Compound, Symmetry, System, Functional, Transition level above valence band (+1/-1) [eV], Transition level below conduction band (+1/-1) [eV]
monoclinic Bi₂O₂Se, C2/c, tin replacing bismuth (Sn_Bi), hybrid DFT (HSE06), 1.19, 0.42